Calculated properties

Al2 Cu1 Pd1 Sc2 [C2/m, monoclinic] by SevenNet-0 (machine-learned potential) -> lowest Γ-point phonon frequency excluding acoustic modes (imaginary reported as negative) 68.86 cm^-1
Na2Ga2SSe3 [C2] by r2SCAN meta-GGA -> lowest Γ-point phonon frequency excluding acoustic modes (imaginary reported as negative) 63.60 cm^-1
Pb1 Si3 Sn4 [R3m, rhombohedral] by HSE06 hybrid DFT -> lowest Γ-point phonon frequency excluding acoustic modes (imaginary reported as negative) 31.96 cm^-1
KNaAg2C4N4 [P2/m], at 8 GPa by HSE06 hybrid DFT -> lowest Γ-point phonon frequency excluding acoustic modes (imaginary reported as negative) 26.17 cm^-1
N2 Si1 Zn1 [P3m1, trigonal], uniaxial [11-20] strain of -0.75% by DFT (PBEsol) -> lowest Γ-point phonon frequency excluding acoustic modes (imaginary reported as negative) 161.3 cm^-1
H4 Pd1 Sr1 [Immm, orthorhombic], applied [001]–[100] shear of +4.5% by r2SCAN meta-GGA -> lowest Γ-point phonon frequency excluding acoustic modes (imaginary reported as negative) 105.6 cm^-1, average electronic part of the relative permittivity 4.928, directionally averaged long-wavelength refractive index 2.220
Sr2CuO3 [Immm], +2.4% biaxial strain in the (001) plane, other dimensions held by r2SCAN meta-GGA -> lowest Γ-point phonon frequency excluding acoustic modes (imaginary reported as negative) 113.3 cm^-1
Cu1 Mg1 Ni1 Zn1 [F-43m, cubic], 2.5 GPa by DFT (PBEsol) -> lowest Γ-point phonon frequency excluding acoustic modes (imaginary reported as negative) 146.1 cm^-1
Zn2SnGeP4 [I-4], +1.2% shear strain between [100] and [001] by r2SCAN meta-GGA -> lowest Γ-point phonon frequency excluding acoustic modes (imaginary reported as negative) 93.12 cm^-1, average electronic part of the relative permittivity 10.57, directionally averaged long-wavelength refractive index 3.252
Ag1 Au1 Ca1 Sr1 [F-43m, cubic] by HISS -> lowest Γ-point phonon frequency excluding acoustic modes (imaginary reported as negative) 43.49 cm^-1
CaAg2InS4 [I-42m] by PET-MAD-S 1.6 (machine-learned potential) -> lowest Γ-point phonon frequency excluding acoustic modes (imaginary reported as negative) 32.01 cm^-1
Al2 As1 P1 [R-3m, rhombohedral], under biaxial strain of +1.6% in the (0001) plane by DFT (PBEsol) -> lowest Γ-point phonon frequency excluding acoustic modes (imaginary reported as negative) 81.99 cm^-1
Mo1 Ni1 Si2 [P4/nmm, tetragonal] by DFT (PBEsol) -> lowest Γ-point phonon frequency excluding acoustic modes (imaginary reported as negative) 145.8 cm^-1
Ag1 In1 S2 [P-4m2, tetragonal] by DFT (PBEsol) -> lowest Γ-point phonon frequency excluding acoustic modes (imaginary reported as negative) 38.12 cm^-1
Gd2Si2O7 [C2/m], +1.5% biaxial strain in the (100) plane, other dimensions held by HSE06 hybrid DFT -> lowest Γ-point phonon frequency excluding acoustic modes (imaginary reported as negative) 80.76 cm^-1
C1 N1 Si2 Zr4 [P-3m1, trigonal] by MACE-MPA-0 (machine-learned potential) -> lowest Γ-point phonon frequency excluding acoustic modes (imaginary reported as negative) 85.91 cm^-1